First-principles data

Compound  Space group  Functional  Result
Ge5Sn7  P3m1  GFN1-xTB (tight binding)  unit-cell volume 354.3 Å³; number of formula units Z 1
LiAgS  F-43m  rSCAN  unit cell volume 214.6 Å³; number of formula units Z 4
Cs2Zn3ZrF12  R-3m  SevenNet-l3i5 (machine-learned potential)  unit-cell volume (hexagonal axes) 961.4 Å³; number of formula units Z 3; volume per atom 17.80 Å³
Fe2CoPd3  P4/mmm  GGA-PBEsol  unit cell volume 78.25 Å³; number of atoms in the cell 6; volume per atom 13.04 Å³
MgInAsTe  P3m1  r2SCAN+rVV10  unit cell volume 366.5 Å³; number of formula units Z 3
Cr4GaSe8  F-43m  GGA-PBEsol  unit cell volume (Z = 4) 938.5 Å³
Ac2Th2O6Te  I4/mmm  r²SCAN  unit cell volume 415.4 Å³; number of atoms in the cell 22; volume per atom 18.88 Å³
HgAsSb  P3m1  GGA-PBEsol  unit cell volume 74.48 Å³; number of atoms in the cell 3; volume per atom 24.83 Å³
Mg5C  R-3m  rVV10  unit cell volume (hexagonal axes, Z = 3) 361.1 Å³; volume per atom 20.06 Å³
hcp Y  -  MEAM (force field)  conventional cell volume 66.35 Å³; number of atoms in the cell 2
naquite (FeSi)  -  GGA-PBE  unit cell volume (8 atoms) 88.89 Å³
MgY2ScN  P4/mmm  r2SCAN+D3(BJ)-ATM  unit cell volume (Z = 1) 106.8 Å³; volume per atom 21.36 Å³
InAlBP3  Pmn2_1  HSE  unit cell volume (12 atoms) 222.9 Å³
LiSbS  P21/m  N12  volume of the unit cell 136.9 Å³; number of atoms in the cell 6
A-type Pr2O3  P-3m1  revPBE+D3  volume of the conventional unit cell 79.75 Å³; number of atoms in the cell 5; volume per atom 15.95 Å³
YSc5In6  Immm  r²SCAN  conventional cell volume 551.8 Å³; number of formula units Z 2